Calculated properties

| crystal | theory | remark | result | lab value |
|---|---|---|---|---|
| GaN(11-20) (P63mc)/BaCu2O2(100) (I41/amd) interface | r2SCAN+rVV10 with HSE06 band edges | - | valence-band offset (GaN minus BaCu2O2) 0.0898 eV; conduction-band offset (GaN minus BaCu2O2) 0.705 eV | - |
| CuAlTe2(001) (I-42d)/CdSnP2(100) (I-42d) interface, coincidence cell 2 | r2SCAN+rVV10 with HSE06 band edges | not checked against measurements | valence-band offset (CuAlTe2 minus CdSnP2) 0.60 eV; conduction-band offset (CuAlTe2 minus CdSnP2) 1.51 eV | - |
| Se(10-10) (P3121)/CaF2(110) (Fm-3m) interface, coincidence cell 2 | r2SCAN+rVV10 with HSE06 band edges | - | valence-band offset (Se minus CaF2) 3.66 eV; conduction-band offset (Se minus CaF2) -4.26 eV | - |
| Pr2O3(0001) (P-3m1)/Ge(111) (Fd-3m) interface | r2SCAN+rVV10 with HSE06 band edges | 4f levels left out | valence-band offset (Pr2O3 minus Ge) -4.03 eV; conduction-band offset (Pr2O3 minus Ge) 0.495 eV | - |
| ScAuSn(110) (F-43m)/Ga2AsP(100) (P-4m2) [zincblende (110)] interface | r2SCAN+rVV10 with HSE06 band edges | - | valence-band offset (ScAuSn minus Ga2AsP) 0.96 eV; conduction-band offset (ScAuSn minus Ga2AsP) -0.64 eV | - |
| HfO2(001) (P42/nmc)/Ge(100) (Fd-3m) interface | r2SCAN+rVV10 with HSE06 band edges | - | valence-band offset (HfO2 minus Ge) -4.65 eV; conduction-band offset (HfO2 minus Ge) 0.98 eV | the interface of Ge with HfO2: valence band offset = 3 eV (Ge's edge is the higher, MOCVD film, internal photoemission), conduction band offset = 2.2 eV (HfO2's edge is the higher, film, MBE oxide on nitridated Ge, internal photoemission) |
| RbTmS2(0001) (R-3m)/BaTiO3(100) (P4mm) interface, coincidence cell 3 | r2SCAN+rVV10 with HSE06 band edges | 4f levels left out | valence-band offset (RbTmS2 minus BaTiO3) 3.00 eV; conduction-band offset (RbTmS2 minus BaTiO3) 2.89 eV | - |
| GaN(110) (F-43m)/TiO2(101) (I41/amd) interface | r2SCAN+rVV10 with HSE06 band edges | - | valence-band offset (GaN minus TiO2) 1.71 eV; conduction-band offset (GaN minus TiO2) 1.12 eV | the interface of GaN with TiO2: valence band offset = 0.09 eV (GaN's edge is the higher, oxidised Ti film, XPS), conduction band offset = 0.34 eV (GaN's edge is the higher, oxidised Ti film, XPS) |
| F-43m GaAs(110) on F-43m ZnSe(110) | HSE06 hybrid DFT | - | valence-band offset (GaAs minus ZnSe) 1.02 eV | the interface of GaAs with ZnSe: valence band offset = 0.96 eV (GaAs's edge is the higher, (110) face, ZnSe grown on GaAs at 300 °C, XPS) |
| Te2SO7(010) (Pmn21)/FeF2(001) (P42/mnm) interface | r2SCAN+rVV10 with HSE06 band edges | - | valence-band offset (Te2SO7 minus FeF2) -2.60 eV; conduction-band offset (Te2SO7 minus FeF2) -1.49 eV | - |
| SrF2(111) (Fm-3m)/Ba4Ta2O9(0001) (P63/m) interface | r2SCAN+rVV10 with HSE06 band edges | - | valence-band offset (SrF2 minus Ba4Ta2O9) -4.99 eV; conduction-band offset (SrF2 minus Ba4Ta2O9) -1.52 eV | - |
| F-43m CdTe(110) on P-3m1 Er2O2Se(0001) | r2SCAN+rVV10 with HSE06 band edges | 4f levels left out | valence-band offset (CdTe minus Er2O2Se) -0.24 eV; conduction-band offset (CdTe minus Er2O2Se) -1.92 eV | - |
| P42/mnm NiF2(100) on P42/mnm ZnF2(100) | r2SCAN+rVV10 with HSE06 band edges | - | valence-band offset (NiF2 minus ZnF2) 1.28 eV; conduction-band offset (NiF2 minus ZnF2) 1.11 eV | - |
| Y2SiO5(10-1) (C2/c)/SrZnO2(101) (Pnma) interface | r2SCAN+rVV10 with HSE06 band edges | - | valence-band offset (Y2SiO5 minus SrZnO2) -0.87 eV; conduction-band offset (Y2SiO5 minus SrZnO2) 1.84 eV | - |
| P-4m2 CdZnTe2(100) [zincblende (110)] on R-3m Sr3V2O8(01-12) | r2SCAN+rVV10 with HSE06 band edges | - | valence-band offset (CdZnTe2 minus Sr3V2O8) 2.79 eV; conduction-band offset (CdZnTe2 minus Sr3V2O8) -0.913 eV | - |
| NdSe2(100) (P21/c)/RbSmSe2(10-11) (R-3m) interface, coincidence cell 2 | r2SCAN+rVV10 with HSE06 band edges | 4f levels left out | valence-band offset (NdSe2 minus RbSmSe2) 0.835 eV; conduction-band offset (NdSe2 minus RbSmSe2) -1.23 eV | - |
| ZnSnF6(01-12) (R-3)/CaMg2As2(0001) (P-3m1) interface | r2SCAN+rVV10 with HSE06 band edges | - | valence-band offset (ZnSnF6 minus CaMg2As2) -6.15 eV; conduction-band offset (ZnSnF6 minus CaMg2As2) -1.67 eV | - |
| PbTe(111) (Fm-3m)/CdTe(111)B (F-43m) interface, coincidence cell 3 | r2SCAN+rVV10 with dielectric-dependent hybrid r2SCAN band edges | this method missed its lab check | valence-band offset (PbTe minus CdTe) 0.35 eV; conduction-band offset (PbTe minus CdTe) -0.86 eV | the interface of PbTe with CdTe: valence band offset = 0.135 eV (in size, (111) face, PbTe on CdTe(111)B, photoemission), conduction band offset = 1.145 eV (in size, (111) face, PbTe on CdTe(111)B, photoemission) |
| Lu2O3(110) (Ia-3)/ScTaO4(110) (P2/c) interface | r2SCAN+rVV10 with HSE06 band edges | - | valence-band offset (Lu2O3 minus ScTaO4) 0.309 eV; conduction-band offset (Lu2O3 minus ScTaO4) 0.232 eV | - |
| InSb(110) (F-43m)/LiC(101) (Immm) interface | r2SCAN+rVV10 with HSE06 band edges | - | valence-band offset (InSb minus LiC) 1.75 eV; conduction-band offset (InSb minus LiC) -2.80 eV | - |
| LaOF(001) (P4/nmm)/Ba2PdF6(100) (Cmce) interface | r2SCAN+rVV10 with HSE06 band edges | - | valence-band offset (LaOF minus Ba2PdF6) 0.926 eV; conduction-band offset (LaOF minus Ba2PdF6) 3.30 eV | - |
| MgNb2O6(100) (Pbcn)/CdP2(100) (Pna21) interface | r2SCAN+rVV10 with HSE06 band edges | - | valence-band offset (MgNb2O6 minus CdP2) -3.33 eV; conduction-band offset (MgNb2O6 minus CdP2) -0.268 eV | - |
| HfO2(100) (P42/nmc)/YN(100) (Fm-3m) interface, coincidence cell 2 | r2SCAN+rVV10 with HSE06 band edges | - | valence-band offset (HfO2 minus YN) -2.58 eV; conduction-band offset (HfO2 minus YN) 2.66 eV | - |
| ZrO2(100) (P42/nmc)/Bi2Se3O10(100) (C2/c) interface | r2SCAN+rVV10 with HSE06 band edges | - | valence-band offset (ZrO2 minus Bi2Se3O10) 0.50 eV | - |
| P3121 GeO2(10-11) on I41/a HfGeO4(001) | r2SCAN+rVV10 with HSE06 band edges | - | valence-band offset (GeO2 minus HfGeO4) 0.07 eV; conduction-band offset (GeO2 minus HfGeO4) -0.74 eV | - |
| C2/c VS4(11-1) on F-43m AgI(111)B | r2SCAN+rVV10 with HSE06 band edges | - | valence-band offset (VS4 minus AgI) -0.04 eV; conduction-band offset (VS4 minus AgI) -0.76 eV | - |
| F-43m CdTe(100) on P4/nmm CaHI(001) | r2SCAN+rVV10 with HSE06 band edges | - | valence-band offset (CdTe minus CaHI) 1.69 eV; conduction-band offset (CdTe minus CaHI) -0.928 eV | - |
| AlInAs2(001) (P-4m2) [zincblende (100)]/CuAlTe2(001) (I-42d) interface, coincidence cell 4 | HSE06 hybrid DFT | not checked against measurements | valence-band offset (AlInAs2 minus CuAlTe2) -0.57 eV; conduction-band offset (AlInAs2 minus CuAlTe2) -1.27 eV | - |
| SrO2(001) (I4/mmm)/Sc2S3(001) (Fddd) interface | r2SCAN+rVV10 with HSE06 band edges | - | valence-band offset (SrO2 minus Sc2S3) -1.61 eV; conduction-band offset (SrO2 minus Sc2S3) 1.17 eV | - |
| CdS(110) (F-43m)/AlInAs2(100) (P-4m2) [zincblende (110)] interface | r2SCAN+rVV10 with dielectric-dependent hybrid r2SCAN band edges | not checked against measurements | valence-band offset (CdS minus AlInAs2) -1.57 eV; conduction-band offset (CdS minus AlInAs2) -0.56 eV | - |
| BaMg2P2(0001) (P-3m1)/BaAgSb(0001) (P63/mmc) interface | r2SCAN+rVV10 with HSE06 band edges | - | valence-band offset (BaMg2P2 minus BaAgSb) -1.74 eV; conduction-band offset (BaMg2P2 minus BaAgSb) -0.34 eV | - |
| PbClF(001) (P4/nmm)/BaTiO3(100) (P4mm) interface | r2SCAN+rVV10 with HSE06 band edges | - | valence-band offset (PbClF minus BaTiO3) -1.31 eV; conduction-band offset (PbClF minus BaTiO3) -0.311 eV | - |